Computed values

LaSiAsPH in Pca21, (100) surface | r²SCAN | surface energy 0.75 J/m2
rock-salt InAs in Fm-3m, -1% biaxial strain in the (001) plane | LDA | density of states within about 0.2 eV of the Fermi level 0.568 states/eV per atom | mean Fermi velocity 8.570 10⁵ m/s
Mg4 Se1 Te4 Zn1 in I4̄m2, in the unit cell of Cd₄ZnSeTe₄ | GGA-PBEsol | shear modulus (Hill average) 14.33 GPa | Young's modulus (Hill average) 37.96 GPa | elastic constant C11 59.66 GPa | elastic constant C12 18.46 GPa | elastic constant C13 29.86 GPa
Mg5PdAu2 in Pbam | r²SCAN | shear modulus 25.5 GPa | Young's modulus 68.7 GPa | Poisson ratio 0.35 | density 7.23 g/cm³ | hydrostatic bulk modulus 74.8 GPa | universal anisotropy index 2.6
In5 P3 S3 in Cm | an estimate of the branch point (r2SCAN+rVV10) | height of the branch point above the valence-band top 0.73 eV
Y3Cu2 in P4/mbm | r²SCAN | states at the Fermi level 0.96 per eV per atom
zinc-blende ZnS in F-43m, Ag on Zn's site next to a vacancy of Zn | HSE (remark: Ag_Zn–v_Zn can rearrange into a lower defect) | transition level above valence band (-1/-2) 1.51 eV | transition level below conduction band (-1/-2) 1.87 eV | transition level above valence band (-2/-3) 1.88 eV | transition level below conduction band (-2/-3) 1.49 eV
Sc3PdN in Cmcm | r²SCAN | mean Bader basin volume (Sc) 12.1 Å³ | mean Bader basin volume (Pd) 31.8 Å³ | mean Bader basin volume (N) 15.1 Å³
As1 O4 Ru1 in I4₁md, neutral Ru-site vacancy, simulation box of 24 atoms | WC | density of states within about 0.4 eV of the Fermi level 0.380 states/eV per atom
Cd3 Hg1 Se4 in Pmn2₁, self-trapped hole | r2SCAN+rVV10 (remark: no self-trapped carrier was found) | trapping energy 0.00 eV
Co2 Ni5 Pt2 in C2/m | r2SCAN + spin-orbit coupling | orbital moments (spins along b, Co) 0.082 μB
Mo32 S1 Si16 in I4̄2m, NM calculation | r²SCAN | density 8.29 g/cm³ | cohesive energy 5.51 eV/atom | states at Fermi level 0.671 per eV per atom